DFT results

Q: What does r2SCAN meta-GGA give for LaRh2SbAs (P4/nmm)?
A: The conventional cell volume is 202.7 Å³ and the number of formula units Z is 2.

Task: estimate the HSE06 hybrid DFT result for LaPdIn2Si (Imm2).
Answer: conventional cell volume (Z = 2) 221.0 Å³

Task: estimate the r2SCAN meta-GGA result for monoclinic magnesium lithium thallium selenide Mg2LiTlSe4 (Cm, monoclinic).
Answer: conventional cell volume (Z = 2) 429.0 Å³

Q: What does DFT (PBEsol) give for tetragonal intermetallic FePd2Al3 (P4/mmm, tetragonal)?
A: The conventional cell volume is 79.01 Å³ and the number of formula units Z is 1.

Q: What does DFT-LDA give for zinc-blende TiC (F-43m)?
A: The conventional cell volume is 100.7 Å³ and the number of atoms in the cell is 8.

Task: estimate the r2SCAN+D4 result for tetragonal magnesium cadmium sulfide MgCdS2 (P4/mmm, tetragonal).
Answer: conventional cell volume 75.74 Å³ and number of formula units Z 1

Task: estimate the PET-OMat-S (machine-learned potential) result for monoclinic Pt4GeSi3 (P21, monoclinic).
Answer: conventional cell volume 252.0 Å³ and number of formula units Z 2

Task: estimate the r2SCAN meta-GGA result for hexagonal thorium ruthenium gallium hydride ThRuGaH2 (P63/mmc, hexagonal).
Answer: conventional cell volume 135.9 Å³ and number of formula units Z 2

Q: What does r2SCAN+SOC give for tetragonal Fr2GeCl4 (I4/mmm, tetragonal)?
A: The conventional cell volume (14 atoms) is 495.3 Å³.

Task: estimate the MACE-MPA-0 (machine-learned potential) result for trigonal molybdenum hemicarbide (P-31m, trigonal).
Answer: conventional cell volume (9 atoms) 112.0 Å³ and volume per atom 12.44 Å³

Q: What does r2SCAN meta-GGA give for trigonal calcium scandium copper germanide CaScCu2Ge2 (P-3m1, trigonal)?
A: The conventional cell volume (6 atoms) is 109.2 Å³.

Q: What does r2SCAN meta-GGA give for tetragonal copper gold vanadium sulfide Cu2AuVS4 (P-42m, tetragonal)?
A: The conventional cell volume (Z = 1) is 168.5 Å³ and the volume per atom is 21.06 Å³.

Task: estimate the DFT (PBE) result for SnGe (F-43m).
Answer: conventional cell volume 239.0 Å³ and number of atoms in the cell 8

Task: estimate the r2SCAN+rVV10 result for monoclinic Sc(ClO4)2(OH)·H2O (P21/c, monoclinic).
Answer: conventional cell volume (Z = 4) 733.4 Å³

Task: estimate the r2SCAN meta-GGA result for triclinic intermetallic AgZn2Ga8 (P-1, triclinic).
Answer: conventional cell volume (Z = 1) 193.3 Å³ and volume per atom 17.57 Å³

Task: estimate the r2SCAN meta-GGA result for MgY2GeO6 (R-3).
Answer: conventional cell volume (hexagonal axes) 327.9 Å³ and number of atoms in the cell 30

Q: What does HSE06 hybrid DFT give for monoclinic intermetallic Ni4Au3In3 (P2/m, monoclinic)?
A: The conventional cell volume (10 atoms) is 167.0 Å³.

Task: estimate the PET-OMat-S (machine-learned potential) result for tetragonal ordered Si0.5Sn0.5 (I-4m2, tetragonal).
Answer: conventional cell volume (4 atoms) 87.87 Å³ and volume per atom 21.97 Å³

Q: What does DFT (PBEsol) give for rhombohedral AlB3N2As2 (R3m, rhombohedral)?
A: The conventional cell volume (hexagonal axes, Z = 3) is 263.3 Å³.

Task: estimate the PET-MAD-S 1.6 (machine-learned potential) result for In6BAsP2Sb4 (Cm).
Answer: conventional cell volume 792.1 Å³ and number of formula units Z 2

Task: estimate the BLYP result for cubic nickel(II) selenide (Fm-3m, cubic).
Answer: conventional cell volume 133.7 Å³, number of atoms in the cell 8 and volume per atom 16.72 Å³

Q: What does PBEsol+SOC give for gray tin (elemental tin)?
A: The conventional cell volume is 280.9 Å³, the number of atoms in the cell is 8 and the volume per atom is 35.11 Å³.

Task: estimate the rigid-ion Morse (force field) result for hexagonal titania (P6222, hexagonal).
Answer: conventional cell volume 172.7 Å³ and number of atoms in the cell 9

Task: estimate the DFT (PBE) result for InGaAl2N4 (I-42m).
Answer: conventional cell volume (16 atoms) 193.8 Å³